DFT-r2SCAN run on Pb₃ZnSSe₃ [Amm2] finished: cell volume = 449.4 Å³, number of atoms in the cell = 16
SevenNet-l3i5 (machine-learned potential) run on MgCdZn₄Te₆ [P3m1] finished: cell volume = 377.8 Å³, number of formula units Z = 1, volume per atom = 31.48 Å³